Computed values

PBE gives GeSiC2 (space group R3m) a cell volume V (hexagonal axes) of 136.1 Å³ and a number of formula units Z of 3.